DFT results

Crystal & Space group & Functional & Remark & Drude plasma energy (in the basal plane) [eV] & Resistivity times mean free path, ρλ (in the basal plane) [10⁻¹⁶ Ω m²] \\
\hline
rhombohedral MgGa2 & R32, no. 155 & DFT (PBEsol) & doubtful & 9.108 & 7.691 \\